We ran rVV10 on an ultrathin sheet of TiP2O6F2 in P-3m1 (layer number N = 1) and found that its cleavage energy is 0.28 J m⁻².

We ran LDA on RhCo4 in I4/m (+1% biaxial strain parallel to (001)) and found that its DOS within ~0.2 eV of E_F is 1.529 states/eV per atom, its spin polarization ratio near the Fermi energy is -40.01 % and its maximum local spin moment is 1.673 μB.

When a hexagonal GaN(11-20)/orthorhombic InGaN2(010) [wurtzite (10-10)] heterostructure is calculated with r2SCAN+rVV10 with HSE06 band edges, the valence band step from InGaN2 to GaN is -0.258 eV and the conduction band step from InGaN2 to GaN is 1.35 eV.

When As substituting for Se (site 1 of 3) in BiAg3Se4 in Pmn2_1 (1 out of 16) is calculated with PBEsol, the DOS within ~0.4 eV of E_F is 0.593 states/eV per atom.

We ran r2SCAN+rVV10 on ZrTl2Cl5F in I4mm and found that its ⟨V_Bader⟩(Tl) is 30.8 Å3, its ⟨V_Bader⟩(Zr) is 11.1 Å3, its ⟨V_Bader⟩(Cl) is 28.8 Å3 and its ⟨V_Bader⟩(F) is 18.1 Å3.

We ran r2SCAN on Al4AuGdGe2 in R-3m and found that its 5d orbital population per Gd atom (occupied states) is 2.1, its occupied Gd 5d band center relative to the Fermi level is -3.09 eV, its 4f orbital population per Gd atom (occupied states) is 7.1, its occupied Gd 4f band center relative to the Fermi level is -6.01 eV, its 5d orbital population per Au atom (occupied states) is 9.5 and its occupied Au 5d band center relative to the Fermi level is -6.91 eV.

When NaGaSe2 in I-42d is calculated with PBEsol+D3 (remark: doubtful: it relaxed to a cell whose proportions differ from the given one's by over 8%), the E_f is -0.87 eV/atom.

We ran r2SCAN on the PtFe3 (111) surface in Pm-3n and found that its E_surf is 2.32 J m⁻².